We ran r2SCAN on the (22-41) ordered Ta0.25Nb0.75N surface in P-6 and found that its surface energy σ is 2.8 J m⁻².

When the (10-10) surface of SrIn5 in P6/mmm (17.9 Å film) is calculated with HSE06 (remark: doubtful: it includes the strain energy of another functional's geometry), the surface energy σ is 0.6 J m⁻².

We ran PBEsol on the (1 1 0) MgRhPdZn surface in F-43m (8.6 Å slab) and found that its surface energy σ is 1.6 J m⁻².

When the (0 1 0) Zr6ON2 surface in Pnnm (3 Zr termination above ON2) is calculated with r2SCAN, the surface energy σ is 2.4 J m⁻².

We ran r2SCAN on the (0 0 1) ordered Cs2Li2CuGaSe2.5S1.5 surface in P1 (remark: may be polar) and found that its surface energy σ is 0.9 J m⁻².

We ran r2SCAN+rVV10 on the (0 0 1) orthorhombic ZnSb surface and found that its surface energy σ is 0.5 J m⁻².

We ran PBEsol on the (10-10) TiIrPt surface in P6_3/mmc (11.3 Å slab) and found that its surface energy σ is 2.2 J m⁻².

When the (0001) Bi4InTe7 surface in P-3m1 is calculated with r2SCAN+rVV10, the surface energy σ is 0.2 J m⁻².

When the (10-11) In2Bi surface in P6_3/mmc is calculated with r2SCAN+rVV10 (remark: perhaps lowered by a distortion), the surface energy σ is 0.5 J m⁻².

When the (0 1 0) LiScGeO4 surface in Pnma is calculated with r2SCAN+U (remark: may be polar), the surface energy σ is 1.4 J m⁻².

When a (1 1 2)-oriented surface of paramelaconite (Cu4O3) is calculated with r2SCAN+U+rVV10, the surface energy σ is 1.3 J m⁻².

When the (1 2 0) ThP2S6 surface in P4_2/m is calculated with r2SCAN+rVV10, the surface energy σ is 0.4 J m⁻².

We ran r2SCAN on the (1 1 1) B4O3N2 surface in Fdd2 and found that its surface energy σ is 0.9 J m⁻².

When the (11-20) BaCa2Br6 surface in P-31m (7.4 Å slab) is calculated with vdW-DF2 (remark: doubtful: it includes the strain energy of another functional's geometry), the surface energy σ is 0.3 J m⁻².

We ran r2SCAN on the (0001) surface of LaSeF in P63/mmc (ending in half a plane of Se over LaF) and found that its surface energy σ is 0.9 J m⁻².

When the (1 1 0) CoNiAs surface in F-43m (7.6 Å slab) is calculated with PBEsol, the surface energy σ is 1.6 J m⁻².

When the (0 0 1) TiW surface in Cmmm is calculated with r2SCAN, the surface energy σ is 2.7 J m⁻².

When the (0 0 1) ordered CdTe0.75Se0.25 surface in Pmm2 is calculated with r2SCAN+rVV10, the surface energy σ is 0.5 J m⁻².

We ran r2SCAN on the (1 1 2) Cu6Al5 surface in Cm and found that its surface energy σ is 1.0 J m⁻².

When the (110) surface of MoCo in Cmme is calculated with r2SCAN, the surface energy σ is 2.6 J m⁻².

When the (01-18) Cu3Si2 surface in R-3m is calculated with r2SCAN, the surface energy σ is 1.1 J m⁻².

When the (0001) Gd5Fe2B6 surface in R-3m (a half-occupied layer of Gd termination above 2 Gd) is calculated with r2SCAN, the surface energy σ is 0.9 J m⁻².

When the (1 1 0) FrK2As surface in Fm-3m (8.8 Å slab) is calculated with mBEEF (remark: doubtful: it includes the strain energy of another functional's geometry), the surface energy σ is 0.3 J m⁻².

When the (1 0 1) Hf5Ru4Co surface in P4/mmm (6.3 Å slab) is calculated with r2SCAN+rVV10, the surface energy σ is 3.1 J m⁻².